First-principles data

rhombohedral strontium calcium phosphide (Sr<sub>7</sub>CaP<sub>4</sub>) (No. 160) was studied in HSE06+D3(BJ), where its volume of the unit cell (hexagonal axes) equals 1399 Å³, its number of formula units Z equals 3 and its volume per atom equals 38.86 Å³.

Within PET-OMAD-S (machine-learned potential), triclinic copper cadmium tin telluride (Cu<sub>2</sub>CdSnTe<sub>4</sub>) (No. 1) is found to have a cell volume of 474.1 Å³ and a number of atoms in the cell of 16.

hexagonal copper germanide (Cu<sub>3</sub>Ge) (No. 194) was studied in DFT (PBEsol), where its unit-cell volume (8 atoms) equals 98.09 Å³ and its volume per atom equals 12.26 Å³.

tetragonal barium strontium zirconium oxide (BaSr<sub>2</sub>Zr<sub>3</sub>O<sub>9</sub>) (No. 123) was studied in SevenNet-0 (machine-learned potential), where its volume of the conventional unit cell equals 224.9 Å³ and its number of formula units Z equals 1.

Within r2SCAN+U, orthorhombic strontium manganese oxide (Sr<sub>2</sub>Mn<sub>2</sub>O<sub>5</sub>) (No. 55) is found to have a unit cell volume (18 atoms) of 226.8 Å³ and a volume per atom of 12.60 Å³.

orthorhombic strontium magnesium germanide (SrMgGe<sub>2</sub>) (No. 62) was studied in DFT (r2SCAN), where its volume of the conventional unit cell (16 atoms) equals 384.2 Å³.

cubic RhNiCuSn intermetallic (No. 216) was studied in DFT (PBEsol), where its volume of the conventional unit cell (Z = 4) equals 219.5 Å³.

Within DFT (r2SCAN), orthorhombic ordered Mg<sub>0.25</sub>Cd<sub>0.75</sub>S (No. 38) is found to have a unit cell volume (16 atoms) of 395.3 Å³.

tetragonal ordered Sn<sub>0.5</sub>Si<sub>0.5</sub>O<sub>2</sub> (No. 109) was studied in DFT (PBE), where its cell volume V equals 248.5 Å³ and its number of atoms in the cell equals 24.

cubic Li (No. 229) was studied in DFT (PBE), where its unit-cell volume equals 40.67 Å³, its number of atoms in the cell equals 2 and its volume per atom equals 20.34 Å³.

Within r2SCANh, monoclinic Ag<sub>8</sub>Cd<sub>4</sub>Si<sub>4</sub>SeS<sub>15</sub> (No. 8) is found to have a unit cell volume of 1436 Å³ and a number of formula units Z of 2.

Within MACE-MPA-0 (machine-learned potential), monoclinic Bi<sub>3</sub>SbO<sub>2</sub>S<sub>4</sub> (No. 8) (remark: doubtful: it relaxed to a cell whose proportions differ from the given one's by over 8%) is found to have a unit cell volume (20 atoms) of 472.0 Å³.

Within MACE-MPA-0 (machine-learned potential), orthorhombic FeMnPt<sub>3</sub>Ni<sub>4</sub> intermetallic (No. 44) is found to have a conventional cell volume of 234.9 Å³, a number of atoms in the cell of 18 and a volume per atom of 13.05 Å³.

tetragonal strontium ruthenium nitride (Sr<sub>2</sub>RuN<sub>2</sub>) (No. 139) was studied in DFT (r2SCAN), where its volume of the unit cell equals 192.8 Å³ and its number of formula units Z equals 2.

Fe3GaPb2 (P6/mmm) was studied in DFT (PBEsol), where its volume of the unit cell equals 104.9 Å³ and its number of atoms in the cell equals 6.

hexagonal sodium gallium silicide (NaGaSi) (No. 194) was studied in DFT (PBEsol), where its volume of the conventional unit cell (6 atoms) equals 134.0 Å³ and its volume per atom equals 22.33 Å³.

Within DFT (r2SCAN), Ti5ZnB8 (titanium zinc boride) (#187) is found to have a volume of the unit cell (Z = 1) of 136.4 Å³.

orthorhombic Na<sub>2</sub>Ca<sub>2</sub>SbAs (No. 25) was studied in MACE-MPA-0 (machine-learned potential) (remark: doubtful: it relaxed to a cell whose proportions differ from the given one's by over 8%), where its conventional cell volume equals 163.9 Å³ and its number of atoms in the cell equals 6.

Within DFT (PBEsol), tetragonal V<sub>3</sub>WFe<sub>2</sub> intermetallic (No. 123) is found to have a volume of the unit cell of 75.34 Å³ and a number of formula units Z of 1.

rhombohedral InGeP (No. 160) was studied in MS1, where its conventional cell volume (hexagonal axes) equals 206.1 Å³ and its number of atoms in the cell equals 9.

TlCuFe2Se4 (thallium copper iron selenide) (#144) was studied in HSEsol, where its cell volume (Z = 3) equals 574.1 Å³.

L12 Ti3Al (Pm-3m) was studied in DFT (PBE), where its volume of the conventional unit cell (Z = 1) equals 66.48 Å³.

Within r2SCAN+rVV10, rhombohedral silver molybdenum bromide (Ag<sub>2</sub>MoBr<sub>6</sub>) (No. 148) is found to have a unit cell volume (hexagonal axes, Z = 3) of 725.5 Å³.

Within hybrid DFT (HSE06), cubic lead magnesium oxide (Pb<sub>3</sub>MgO) (No. 221) is found to have a volume of the conventional unit cell of 124.7 Å³ and a number of atoms in the cell of 5.

Within DFT (PBE), tetragonal Cs<sub>4</sub>PdAu<sub>2</sub> intermetallic (No. 122) is found to have a cell volume V (Z = 4) of 1302 Å³.

tetragonal NbZn<sub>2</sub>In intermetallic (No. 123) was studied in optB88-vdW, where its conventional cell volume (Z = 1) equals 67.91 Å³.

tetragonal Rh<sub>2</sub>PtIn intermetallic (No. 139) was studied in DFT (LDA), where its unit-cell volume equals 119.4 Å³ and its number of atoms in the cell equals 8.

Hf2ZrMoSi4 (Pmmm) was studied in DFT (PBE), where its cell volume V equals 135.5 Å³ and its number of formula units Z equals 1.

Te2O5 (P21) was studied in HSE06+D3, where its volume of the unit cell (Z = 2) equals 190.3 Å³.

cubic B<sub>4</sub>Sb<sub>3</sub>P (No. 215) was studied in DFT (LDA), where its cell volume V equals 125.9 Å³, its number of atoms in the cell equals 8 and its volume per atom equals 15.74 Å³.

Within DFT (PBE), hexagonal CsAlSiO<sub>4</sub> (No. 173) is found to have a conventional cell volume (14 atoms) of 233.3 Å³ and a volume per atom of 16.66 Å³.

Within DFT (r2SCAN), AuGa (P63/mmc) is found to have a cell volume V (4 atoms) of 74.80 Å³.